First-principles data

compound; space group; functional; calculated fundamental band gap from G₀W₀ [eV]
Ga3IO8; #65; G₀W₀@r2SCAN; 2.37